1. calcium gold oxide CaAu2O4 (I4_1/a, No. 88): r2SCAN+D3(BJ) heat of formation -1.26 eV atom⁻¹
2. Pd2Ga3 (P-3m1): r²SCAN Pd 4d contribution to N(E_F) in states per eV per Pd atom 0.17, Ga 4s contribution to N(E_F) in states per eV per Ga atom 0.12, Ga 4p contribution to N(E_F) in states per eV per Ga atom 0.20
3. MnCoAl2 (Imma): r²SCAN magnetization M 0.00 μ_B/atom
4. hafnium platinum sulfide HfPtS4 (C2/m, No. 12), atomically thin sheet, 2 layers: r2SCAN+D3(BJ) energy of cleavage 0.35 J m⁻²
5. Cu3Al(001)/ZnGeP2(110) interface: r2SCAN+rVV10 shortest interatomic distance across the interface 2.21 Å, interface dipole Δ -0.17 eV
6. CuMnGaSe3 (Cm): r²SCAN absolute value of the nuclear quadrupole coupling constant of manganese 10.7 MHz, highest pure quadrupole resonance frequency of manganese 3.10 MHz, Ga-site V_zz -3.86 ×10²¹ V/m², asymmetry parameter of the electric field gradient at Ga 0.38, absolute value of the nuclear quadrupole coupling constant of gallium 15.9 MHz, highest pure quadrupole resonance frequency of gallium 8.16 MHz
7. lithium magnesium nickel fluoride Li2MgNiF6 (R3, No. 146): r2SCAN+U θ_CW 0.007 K
8. strontium zirconium nitride SrZrN2 (P4/nmm, No. 129): r²SCAN ν of the strongest IR band 446 cm^-1, IR intensity of the most intense mode 3488 km/mol, combined IR intensity of all vibrational modes 6035 km/mol, highest longitudinal-optic (LO) polar mode frequency 769 cm^-1